r2SCAN+rVV10 predicts that monoclinic C7H7N5S [C2/c] has an electrons per atom (filled shells, C 2p) of 2.5, a band centre from the valence band top (filled shells, C 2p) of -5.42 eV, an electrons per atom (filled shells, H 1s) of 0.6, a band centre from the valence band top (filled shells, H 1s) of -6.79 eV, an electrons per atom (filled shells, N 2p) of 3.4 and a band centre from the valence band top (filled shells, N 2p) of -5.43 eV. r2SCAN with HSE06 band edges predicts that Ni_{V} in monoclinic AlVO4 (aluminum vanadate) [C2/m] (at the defect's most favorable μ limit) (remark: further charges may be stable) has a formation energy with Fermi level at valence band top (charge +2) of 1.54 eV, a formation energy with Fermi level at valence band top (charge +1) of 2.69 eV, a formation energy with Fermi level at valence band top (charge 0) of 4.09 eV, a formation energy with Fermi level at valence band top (charge -1) of 6.04 eV and a formation energy with Fermi level at valence band top (charge -2) of 8.25 eV. r2SCAN + spin-orbit coupling gives holes in HgCd7Te8 [F-43m] (remark: The undoped crystal's own electrons and holes change the coefficient by 10 μV/K or more up to 10¹⁸ per cm³ at 900 K, and the second set's often at heavier doping and lower temperature too. Those values hang on the gap, and on giving electrons and holes the same relaxation time. r2SCAN usually makes a gap too narrow. HSE06 gives these bands a gap of 1.00 eV) a highest power factor over relaxation time (300 K) of 5.5 ×10¹⁰ W/(m K² s), a highest power factor over relaxation time (600 K) of 16 ×10¹⁰ W/(m K² s) and a highest power factor over relaxation time (900 K) of 28 ×10¹⁰ W/(m K² s). r²SCAN predicts that Fr2RbGdF6 [Fm-3m] has an other spins edge below the valence band top of 0.91 eV and an other spins edge above the conduction band bottom of 0.05 eV. r²SCAN gives a (100)-oriented surface of orthorhombic Mo2N (dimolybdenum nitride) [Pbcn] (outermost layer N, subsurface 2 Mo) a work function of 5.41 eV. In experiments on Mo2N (phase not stated), the work function is 5.33 eV. r²SCAN predicts that rhombohedral KCmO2 [R-3m] has a net moment of 0.00 μB per formula unit. r²SCAN gives Ba4CuAg3 [Pmm2] a resistivity times mean free path along worst axis of 33.9 ×10⁻¹⁶ Ω m². r2SCAN+rVV10 gives monoclinic strontium calcium telluride Sr5CaTe6 [C2/m] a highest phonon frequency of 184 cm-1, a highest longitudinal phonon frequency at gamma of 184 cm-1, a mean phonon frequency of 102 cm-1, a Debye temperature of the mean phonon frequency of 196 K, a widest phonon gap of 0 cm-1 and a zero point energy of 19.0 meV/atom.